Calculated properties

We ran PET-MAD-S 1.6 (machine-learned potential) on HfAgZn4 (P4/mmm) and found that its unit cell volume (6 atoms) is 94.14 Å³.

We ran DFT-PBEsol on TiV4RuAg2 (P4/nmm) and found that its unit cell volume is 228.6 Å³ and its number of formula units Z is 2.

We ran r2SCAN+rVV10 on Y4SbTe3 (I4/mmm) and found that its unit cell volume is 465.3 Å³ and its number of atoms in the cell is 16.

We ran DFT-r2SCAN on Th2MnIr2 (Immm) and found that its unit cell volume (10 atoms) is 216.6 Å³ and its volume per atom is 21.66 Å³.

We ran DFT-r2SCAN on beta-quartz germania (P6222) and found that its unit cell volume is 147.8 Å³ and its number of formula units Z is 3.

When Mo3Pt5 (Cmmm) is calculated with DFT-r2SCAN, the unit cell volume (16 atoms) is 243.5 Å³.

When Cs4CoCl6 (Cc) is calculated with r2SCAN+U+rVV10, the unit cell volume (44 atoms) is 1613 Å³.

We ran r2SCAN+rVV10 on Rb4Sn2Te7 (C2) and found that its unit cell volume is 1118 Å³ and its number of formula units Z is 2.

When In2YAlN4 (Ama2) is calculated with DFT-r2SCAN, the unit cell volume is 471.9 Å³, the number of formula units Z is 4 and the volume per atom is 14.75 Å³.

We ran DFT-r2SCAN on CuCNS (P63mc) and found that its unit cell volume is 135.5 Å³, its number of atoms in the cell is 8 and its volume per atom is 16.93 Å³.

When LuCo3B2 (P6/mmm) is calculated with MS2, the unit cell volume is 62.64 Å³ and the number of formula units Z is 1.

We ran PET-OMAD-S (machine-learned potential) on SiPd (F-43m) and found that its unit cell volume (8 atoms) is 156.0 Å³ and its volume per atom is 19.50 Å³.

We ran DFT-r2SCAN on wurtzite-stannite Cu2HgGeS4 (Pmn21) and found that its unit cell volume (Z = 2) is 318.4 Å³.

We ran DFT-r2SCAN on lithium hydroxide (LiOH) (Ama2) and found that its unit cell volume (Z = 4) is 90.81 Å³ and its volume per atom is 7.568 Å³.

We ran SevenNet-l3i5 (machine-learned potential) on GeTiO4 (P312) and found that its unit cell volume is 267.7 Å³ and its number of formula units Z is 2.

We ran DFT-r2SCAN on Mg4SSeTe2 (Cm) and found that its unit cell volume is 461.6 Å³, its number of atoms in the cell is 16 and its volume per atom is 28.85 Å³.

When Ir2PtZn4 (Cmmm) is calculated with DFT-PBEsol, the unit cell volume (Z = 2) is 207.5 Å³.

We ran rSCAN on Ge5Si (I-4m2) and found that its unit cell volume is 268.5 Å³ and its number of formula units Z is 2.

When Mn2NiPd (I4/mmm) is calculated with DFT-PBE, the unit cell volume (Z = 2) is 105.6 Å³.

When LaCeBr6 (P-6) is calculated with r2SCAN+U, the unit cell volume is 252.7 Å³, the number of atoms in the cell is 8 and the volume per atom is 31.59 Å³.

We ran r2SCAN+rVV10 on barium fluorosilicate (BaSiF6) (R-3m) and found that its unit cell volume (hexagonal axes) is 307.2 Å³ and its number of atoms in the cell is 24.

We ran PBE+U on Hg2CrOF5 (P31) and found that its unit cell volume is 408.2 Å³ and its number of formula units Z is 3.

We ran r2SCAN+rVV10 on MgZnO2 (P4/mmm) and found that its unit cell volume (4 atoms) is 37.80 Å³.

We ran DFT-r2SCAN on CsLiZrF6 (P312) and found that its unit cell volume is 167.8 Å³ and its number of formula units Z is 1.